Simulation summary

orthorhombic Ni6Pt5Cu (space group Immm, No. 71) | r2SCAN meta-GGA | average net Bader charge per Ni atom 0.36 e | average net Bader charge per Pt atom -0.48 e | average net Bader charge per Cu atom 0.22 e
orthorhombic Ca4RhSn8 (space group Pmm2, No. 25) | r2SCAN meta-GGA | average net Bader charge per Ca atom 1.35 e | average net Bader charge per Rh atom -1.14 e | average net Bader charge per Sn atom -0.53 e
Rb2KAu3As2 (space group R-3m) | r2SCAN+rVV10 | average net Bader charge per Rb atom 0.75 e | average net Bader charge per K atom 0.82 e | average net Bader charge per Au atom -0.40 e | average net Bader charge per As atom -0.56 e
Sr18Co12O35 (space group P1) | r2SCAN+U | average net Bader charge per Sr atom 1.59 e | average net Bader charge per Co atom 1.51 e | average net Bader charge per O atom -1.34 e
Na2NiRh2Se6 (space group C2/m) | r2SCAN meta-GGA | average net Bader charge per Na atom 0.85 e | average net Bader charge per Ni atom 0.57 e | average net Bader charge per Rh atom 0.37 e | average net Bader charge per Se atom -0.50 e
hexagonal Mg4IrPtSn2 (space group P-6m2, No. 187) | r2SCAN meta-GGA | average net Bader charge per Mg atom 1.55 e | average net Bader charge per Ir atom -3.22 e | average net Bader charge per Pt atom -2.77 e | average net Bader charge per Sn atom -0.11 e
SrPt2GaGe (space group P4/nmm) | r2SCAN meta-GGA | average net Bader charge per Sr atom 1.44 e | average net Bader charge per Pt atom -1.13 e | average net Bader charge per Ga atom 0.51 e | average net Bader charge per Ge atom 0.31 e
VGe2 (space group I4/mcm) | r2SCAN meta-GGA | average net Bader charge per V atom 0.82 e | average net Bader charge per Ge atom -0.41 e
CaPd9Sb2 (space group P4/mmm) | r2SCAN meta-GGA | average net Bader charge per Ca atom 1.33 e | average net Bader charge per Pd atom -0.30 e | average net Bader charge per Sb atom 0.68 e
orthorhombic Rh2GeAs (space group Pmc2_1, No. 26) | r2SCAN meta-GGA | average net Bader charge per Rh atom -0.26 e | average net Bader charge per Ge atom 0.46 e | average net Bader charge per As atom 0.07 e
monoclinic VO2F (space group Cc, No. 9) | r2SCAN meta-GGA | average net Bader charge per V atom 2.37 e | average net Bader charge per O atom -0.85 e | average net Bader charge per F atom -0.68 e
orthorhombic KBeScTe3 (space group Cmcm, No. 63) | r2SCAN+rVV10 | average net Bader charge per K atom 0.81 e | average net Bader charge per Be atom 1.53 e | average net Bader charge per Sc atom 1.71 e | average net Bader charge per Te atom -1.35 e